Simulation summary

| Formula | Space group | System | Method | Remark | E_surf [J m-2] |
|---|---|---|---|---|---|
| hexagonal close-packed Ba | - | (0001) facet, d_slab = 14.2 Å | WC | doubtful: it includes the strain energy of another functional's geometry | 0.33 |
| FeAlN₂ | P-4m2 | (104) facet | DFT-r2SCAN | may be polar | 2.43 |